Simulation summary

r²SCAN predicts that Mg3Ru2ZnSn3 in P-62m has a ⟨q_Bader⟩(Mg) of 1.56 e, a ⟨q_Bader⟩(Ru) of -1.23 e, a ⟨q_Bader⟩(Zn) of -1.45 e and a ⟨q_Bader⟩(Sn) of -0.26 e.
r2SCAN+rVV10 gives RbOsCl₂F₆ in Pmmn, #59 a ⟨q_Bader⟩(Rb) of 0.92 e, a ⟨q_Bader⟩(Os) of 2.76 e, a ⟨q_Bader⟩(Cl) of 0.02 e and a ⟨q_Bader⟩(F) of -0.62 e.
r²SCAN gives Mg₃Pt₂In in Cmmm, #65 a ⟨q_Bader⟩(Mg) of 1.58 e, a ⟨q_Bader⟩(Pt) of -2.07 e and a ⟨q_Bader⟩(In) of -0.59 e.
r2SCAN+rVV10 predicts that In₃Te₄ in P-43m, #215 has a ⟨q_Bader⟩(In) of 0.73 e and a ⟨q_Bader⟩(Te) of -0.55 e.
r2SCAN+U+rVV10 gives K₃Ag₂NiBr₉ in P2₁/m, #11 a ⟨q_Bader⟩(K) of 0.88 e, a ⟨q_Bader⟩(Ag) of 0.65 e, a ⟨q_Bader⟩(Ni) of 0.99 e and a ⟨q_Bader⟩(Br) of -0.55 e.
r²SCAN predicts that Ag₆Zn₆Sn in Immm, #71 has a ⟨q_Bader⟩(Ag) of -0.18 e, a ⟨q_Bader⟩(Zn) of 0.14 e and a ⟨q_Bader⟩(Sn) of 0.26 e.
r2SCAN+rVV10 gives Cs₃Pb₂Cl₉ in P-3m1, #164 a ⟨q_Bader⟩(Cs) of 0.88 e, a ⟨q_Bader⟩(Pb) of 1.47 e and a ⟨q_Bader⟩(Cl) of -0.62 e.
r²SCAN predicts that CaLaPd₅Ga₂ in P4/mmm, #123 has a ⟨q_Bader⟩(Ca) of 1.47 e, a ⟨q_Bader⟩(La) of 1.48 e, a ⟨q_Bader⟩(Pd) of -0.62 e and a ⟨q_Bader⟩(Ga) of 0.08 e.
r²SCAN gives MgScAlO₄ in R3m, #160 a ⟨q_Bader⟩(Mg) of 1.74 e, a ⟨q_Bader⟩(Sc) of 2.12 e, a ⟨q_Bader⟩(Al) of 2.58 e and a ⟨q_Bader⟩(O) of -1.61 e.
r²SCAN gives Ti₄CrCo₃ in P4/mmm, #123 a ⟨q_Bader⟩(Ti) of 1.22 e, a ⟨q_Bader⟩(Cr) of -0.93 e and a ⟨q_Bader⟩(Co) of -1.32 e.
r²SCAN predicts that ScAl₂Sn in I4/mmm, #139 has a ⟨q_Bader⟩(Sc) of 1.33 e, a ⟨q_Bader⟩(Al) of -0.17 e and a ⟨q_Bader⟩(Sn) of -0.99 e.
r2SCAN+rVV10 gives C₁₇H₁₆Br₂N₂O₂Zn in P-1, #2 a ⟨q_Bader⟩(N) of -1.21 e, a ⟨q_Bader⟩(H) of 0.07 e, a ⟨q_Bader⟩(Zn) of 1.33 e, a ⟨q_Bader⟩(C) of 0.16 e, a ⟨q_Bader⟩(O) of -1.26 e and a ⟨q_Bader⟩(Br) of -0.11 e.
r²SCAN gives Ba₃HfIr₂O₉ in P6₃/mmc, #194 a ⟨q_Bader⟩(Ba) of 1.61 e, a ⟨q_Bader⟩(Hf) of 2.65 e, a ⟨q_Bader⟩(Ir) of 1.69 e and a ⟨q_Bader⟩(O) of -1.21 e.
r2SCAN+rVV10 predicts that PbZn₂Br₆ in C2/c, #15 has a ⟨q_Bader⟩(Pb) of 1.21 e, a ⟨q_Bader⟩(Zn) of 1.03 e and a ⟨q_Bader⟩(Br) of -0.54 e.
r²SCAN gives CrPd₆Zn₅ in Cmmm, #65 a ⟨q_Bader⟩(Cr) of 0.89 e, a ⟨q_Bader⟩(Pd) of -0.52 e and a ⟨q_Bader⟩(Zn) of 0.45 e.
r²SCAN gives IrCu4Zn4 in I4/mmm a ⟨q_Bader⟩(Ir) of -0.96 e, a ⟨q_Bader⟩(Cu) of -0.07 e and a ⟨q_Bader⟩(Zn) of 0.31 e.